* Pt₂Ni₂GeSi₃ (space group Pm, #6): DFT-PBEsol cell volume V (8 atoms) 109.4 Å³, volume per atom 13.67 Å³
* ZrTiN₂O (space group C2/m, #12): MACE-MPA-0 (machine-learned potential) volume of the unit cell 250.6 Å³, number of formula units Z 4, volume per atom 12.53 Å³
* AlGaO3 (space group P61): DFT-r2SCAN unit cell volume 382.7 Å³, number of formula units Z 6
* SnSb4Se4 (space group P-3m1): optB88-vdW cell volume V 260.4 Å³, number of formula units Z 1, volume per atom 28.93 Å³
* SrCaAu₂Bi₂ (space group P3̄m1, #164): r2SCAN+rVV10 volume of the unit cell (6 atoms) 166.9 Å³, volume per atom 27.81 Å³
* C₄Cl₆Ge₂O₄Ru (space group P2₁/c, #14): r2SCAN+D3(BJ) conventional cell volume (Z = 2) 737.5 Å³, volume per atom 21.69 Å³
* cubic MnZrF₆ (space group Fm3̄m, #225): DFT-PBEsol cell volume V (Z = 4) 553.5 Å³
* Sn (space group Pm3̄m, #221): DFT-r2SCAN volume of the unit cell (1 atom) 28.57 Å³, volume per atom 28.57 Å³